Simulation summary

According to r2SCAN, CoMgN (P-6m2, No. 187) has a D_calc of 3.89 g/cm^3, an energy above the convex hull of competing phases of 177 meV per atom and a cohesive energy of 4.08 eV per atom.
At the a calculation of effective masses (r2SCAN on HSE06's structure, without spin-orbit coupling) level, ZnCuGeSi2As5 (P1, No. 1) shows a lowest hole effective mass in any crystal direction of 0.12 m0, a hole effective mass in the heaviest direction of 1.57 m0, an energy separation between the highest and second-highest valence bands at the VBM k-point of 0.22 eV, a minimum CB to CB+1 separation ΔE_min around the CBM of 0.84 eV, a smallest energy separation to the next band among states near the valence band maximum of 0.17 eV and a mean m* of the heavier charge carrier (r²SCAN) of 0.26 m0.
At the PBEsol level, ZrLu2Sb2 (P4/nmm, No. 129) shows an E_form of -0.88 eV per atom.
According to r2SCAN, PtIrRh2 (R3m, No. 160) has a D_calc of 17.26 g/cm^3, an energy above the convex hull of competing phases of 33 meV per atom, a cohesive energy of 5.91 eV per atom and a D(E_F) of 1.49 per eV per atom.
At the LDA level, In2ScYN4 (P4mm, No. 99) shows an E_form of -1.08 eV per atom.
At the r2SCAN level, SrRb2P2O7 (C2/c, No. 15) (remark: with a line 80% as strong at 346 cm⁻¹) shows a dominant Raman peak position (120–400 cm⁻¹ window) of 320 1/cm.
At the r2SCAN level, Zr6RhBi2 (P-62m) shows a r2SCAN square-wire resistivity ρ (w = 8 nm, T = 300 K) of 30.4 μΩ·cm.
According to r2SCAN, Li4CaEuPb2 (P4/mmm) has an E_form of -0.51 eV per atom.